{"formula": "YScOSe₂", "sg": "No. 129", "xc": "r2SCAN", "lowest Γ-point phonon frequency excluding acoustic modes (imaginary reported as negative) [cm^-1]": 31.50}
{"formula": "InGaZnO4", "sg": "P2/m", "case": "Al on Ga's site next to a vacancy of Ga, an ordered alloy", "xc": "r2SCAN", "remark": "Al_Ga–v_Ga can rearrange into a lower defect; v_Ga can rearrange into a lower defect", "E_b (> 0 is attractive) for Al_Ga[0] + V_Ga[-3] ⇌ (Al_Ga–V_Ga)[-3] [eV]": 0.04}
{"formula": "AlB2-type manganese diboride(112̄2)", "xc": "r2SCAN", "work function [eV]": 4.82, "observed": "MnB2 (P6/mmm): work function 4.14 eV (thermionic emission)"}
{"formula": "Cd₂(C₄O₄)(OH)₂", "sg": "No. 61", "xc": "r2SCAN+rVV10", "n-type DOS effective mass [m_0]": 0.56, "conduction band effective density of states N_c at 300 K [cm⁻³]": 1.1e+19, "splitting between the lowest and second-lowest conduction bands [eV]": 0.14, "effective mass (holes) [m_0]": 8.2, "m_h* (DOS) [m_0]": 11, "effective density of states in the valence band at 300 K [cm⁻³]": 8.9e+20}
{"formula": "RbNbAsO₅Cl", "sg": "No. 129", "case": "zirconium at the niobium position, site fraction 1/4", "xc": "HSE06", "calculated maximum gap around the Fermi energy [eV]": 2.810, "calculated E_gap (HOMO-LUMO) [eV]": 2.810, "net spin magnetisation per cell [Bohr magnetons]": 1, "maximum site-projected spin moment [Bohr magnetons]": 0.458}
{"formula": "Hf6VBi2", "sg": "P-62m", "xc": "r2SCAN", "magnetization M [μB per atom]": 0.00}
{"formula": "bixbyite indium sesquioxide", "case": "chlorine interstitial", "xc": "the study of a defect (r2SCAN, against HSE06's band edges)", "defect formation enthalpy at mid-gap E_F under the growth conditions most favourable to the defect [eV]": 4.62, "formation energy of interstitial Cl at mid-gap, referenced to elemental Cl [eV]": 3.42}
{"formula": "Hf₃NiPt₂Zn₃", "sg": "No. 189", "xc": "r2SCAN", "G-modulus [GPa]": 47.9, "Young's modulus [GPa]": 131, "Poisson's ratio (μ)": 0.37, "density [g/cm^3]": 13.3, "hydrostatic bulk modulus [GPa]": 162, "universal anisotropy": 1.7}
{"formula": "1T-TiS2", "sg": "P-3m1", "case": "Ti vacancy, in the growth that favours it most", "xc": "r2SCAN+rVV10 with HSE06 band edges", "ΔE_f(q = +2) with the Fermi energy at the VBM [eV]": 2.12, "ΔE_f(q = +1) with the Fermi energy at the VBM [eV]": 2.67, "ΔE_f(q = 0) with the Fermi energy at the VBM [eV]": 2.01, "ΔE_f(q = -1) with the Fermi energy at the VBM [eV]": 2.90, "ΔE_f(q = -3) with the Fermi energy at the VBM [eV]": 4.25}
{"formula": "ZnAlAsSe", "sg": "No. 160", "xc": "r2SCAN", "abs(C_Q) for Al [MHz]": 5.71, "max. NQR freq. (Al) [MHz]": 1.71, "electric field gradient (EFG) V_zz at arsenic nuclei [×10²¹ V/m²]": 0.125, "asymmetry parameter of the electric field gradient at As": 0.00, "abs(C_Q) for As [MHz]": 0.939, "max. NQR freq. (As) [MHz]": 0.470}
{"formula": "magnesium cobalt pyrophosphate (MgCoP₂O₇)", "sg": "No. 14", "xc": "r2SCAN+U", "energy above the ground-state hull [meV/atom]": 2, "density [g/cm^3]": 3.53}
{"formula": "CsRb2LaBr6", "sg": "P21/c", "xc": "r2SCAN+rVV10", "volume per atom [Å3/atom]": 41.1}
{"formula": "Sr₂NiO₄", "sg": "No. 139", "xc": "r2SCAN", "bulk elastic modulus [GPa]": 125}
{"formula": "YFeIr", "sg": "No. 74", "xc": "r2SCAN", "interband contribution to ε_2 at 3 eV": 16, "interband contribution to ε_2 at 5 eV": 7.5}
{"formula": "wurtzite zinc(II) oxide", "case": "hydrogen interstitial paired with a hydrogen interstitial", "xc": "HSE06", "remark": "shallow levels aren't counted", "maximum stable charge [e]": 2, "minimum stable defect charge q [e]": 0}
{"formula": "ZrPd8Sn2", "sg": "C2/m", "xc": "r2SCAN", "bulk resistivity times mean free path along the axis where the product is largest [×10⁻¹⁶ Ω m²]": 27.8}